Rb3Ba4AgHf2Zr2Nb4O24 (space group #35), temperature: 300 / r2SCAN / lattice thermal conductivity along [001] at room temperature obtained by solving the BTE with r2SCAN force constants 3.36 W/(m K)
MgAlSiBAs4 (space group #82), temperature: 300 / r2SCAN / lattice thermal conductivity along [001] at room temperature obtained by solving the BTE with r2SCAN force constants 33.13 W/(m K)